{"formula": "Ni4PdIn", "sg": "F-43m", "xc": "r2SCAN", "saturation magnetization [T]": 0.26, "degree of spin polarisation at the Fermi energy [%]": -42}
{"formula": "Ca2FeNb2O8 (calcium iron niobium oxide)", "sg": "C2/c, #15", "xc": "r2SCAN+U", "saturation magnetization [T]": 0.29}
{"formula": "RbPb2NpI8 (rubidium lead neptunium iodide)", "sg": "P2/m, #10", "xc": "r2SCAN+U", "saturation magnetization [T]": 0.081}
{"formula": "Nb-Fe-Ru compound NbFe4Ru", "sg": "F-43m, #216", "xc": "r2SCAN", "saturation magnetization [T]": 1.64, "degree of spin polarisation at the Fermi energy [%]": -41}
{"formula": "Cs2Pu2Cl7 (cesium plutonium chloride)", "sg": "Cmmm, #65", "xc": "r2SCAN+U", "saturation magnetization [T]": 0.34, "degree of spin polarisation at the Fermi energy [%]": 100}
{"formula": "Tl3VBr6 (thallium vanadium bromide)", "sg": "P21/c, #14", "xc": "r2SCAN+U+rVV10", "saturation magnetization [T]": 0.073}
{"formula": "TlAgNpBr6 (thallium silver neptunium bromide)", "sg": "P-31c, #163", "xc": "r2SCAN+U", "saturation magnetization [T]": 0.11}
{"formula": "Na3Mn2ZrTe6 (sodium manganese zirconium telluride)", "sg": "C2/m, #12", "xc": "r2SCAN+rVV10", "saturation magnetization [T]": 0.32, "degree of spin polarisation at the Fermi energy [%]": 99}
{"formula": "CsFeVSe3", "sg": "P21/m", "xc": "r2SCAN", "saturation magnetization [T]": 0.15, "degree of spin polarisation at the Fermi energy [%]": -77}
{"formula": "Na3InCr2Se6 (sodium indium chromium selenide)", "sg": "C2/m, #12", "xc": "r2SCAN", "saturation magnetization [T]": 0.27}
{"formula": "Fe2(O2)F5", "sg": "Imma, #74", "xc": "r2SCAN+U", "saturation magnetization [T]": 0.10}
{"formula": "CuVP2S6", "sg": "P1, #1", "xc": "r2SCAN+rVV10", "saturation magnetization [T]": 0.12}
{"formula": "Ti3Nb3B4 (titanium niobium boride)", "sg": "Amm2, #38", "xc": "r2SCAN", "saturation magnetization [T]": 0.052, "degree of spin polarisation at the Fermi energy [%]": -10}
{"formula": "K2CaCu6O2(AsO4)4", "sg": "C2, #5", "xc": "r2SCAN+U", "saturation magnetization [T]": 0.055}
{"formula": "Ba6Rh5O16 (barium rhodium oxide)", "sg": "Cmce, #64", "xc": "r2SCAN", "saturation magnetization [T]": 0.088, "degree of spin polarisation at the Fermi energy [%]": -94}
{"formula": "Ba-Ca compound Ba5Ca", "sg": "C2/m, #12", "xc": "r2SCAN", "saturation magnetization [T]": 0.003, "degree of spin polarisation at the Fermi energy [%]": 26}
{"formula": "Mn5(TeO3)4Cl2", "sg": "P21/c, #14", "xc": "r2SCAN+U+rVV10", "saturation magnetization [T]": 0.16}
{"formula": "BaCa2VF8 (barium calcium vanadium fluoride)", "sg": "P2/m, #10", "xc": "r2SCAN+U", "saturation magnetization [T]": 0.20}
{"formula": "Fe-Co-Pt compound FeCo6Pt12", "sg": "R-3, #148", "xc": "r2SCAN", "saturation magnetization [T]": 0.87, "degree of spin polarisation at the Fermi energy [%]": -35}
{"formula": "Cs3Cu2MnBr9 (cesium copper manganese bromide)", "sg": "P-3m1, #164", "xc": "r2SCAN+U+rVV10", "saturation magnetization [T]": 0.081, "degree of spin polarisation at the Fermi energy [%]": 90}
{"formula": "Co4As3S5", "sg": "R3", "xc": "r2SCAN", "saturation magnetization [T]": 0.068, "degree of spin polarisation at the Fermi energy [%]": 100}
{"formula": "WCrB (tungsten chromium boride)", "sg": "Pmma, #51", "xc": "r2SCAN", "saturation magnetization [T]": 0.16, "degree of spin polarisation at the Fermi energy [%]": -32}
{"formula": "SrPuO3 (strontium plutonium oxide)", "sg": "Pnma, #62", "xc": "r2SCAN+U", "saturation magnetization [T]": 0.59}
{"formula": "Hf-Fe-Pd compound Hf4Fe3Pd", "sg": "Pmmm, #47", "xc": "r2SCAN", "saturation magnetization [T]": 0.17, "degree of spin polarisation at the Fermi energy [%]": 20}
{"formula": "Co-Ni-Ir compound CoNi4Ir2", "sg": "C2/m, #12", "xc": "r2SCAN", "saturation magnetization [T]": 0.90, "degree of spin polarisation at the Fermi energy [%]": -41}
{"formula": "Fe-Rh-Ag-Ga compound FeRh4AgGa2", "sg": "P4/mmm, #123", "xc": "r2SCAN", "saturation magnetization [T]": 0.50, "degree of spin polarisation at the Fermi energy [%]": -31}
{"formula": "Co-Ni-Pd compound Co14NiPd", "sg": "Amm2, #38", "xc": "r2SCAN", "saturation magnetization [T]": 1.74, "degree of spin polarisation at the Fermi energy [%]": -70}
{"formula": "Ca3Ni2Si4O14", "sg": "C2/c", "xc": "r2SCAN+U", "saturation magnetization [T]": 0.089}